First-principles data

According to r2SCAN+rVV10, amorphous Ge38Ga30Te32 (remark: a learned potential made the glass) has a dens. of 5.401 g/cm3, a Young modulus of 52.409 GPa, an average number of nearest neighbors per atom of 3.607, a bond length averaged over all bonds of 2.585 Å and a formation energy per atom of -0.057 eV/atom.
According to r2SCAN meta-GGA, GaAs (I4mm) has a crystallographic density Dx of 5.928 g/cm3, an avg. NN distance rNN of 2.475 Å, an a of 3.571 Å, a c-axis length of 6.356 Å and an average Ga-site bond length (5 nearest neighbors) of 2.592 Å. In the lab, GaAs (F-43m) shows a density of 5.34 g/cm³ (single crystal).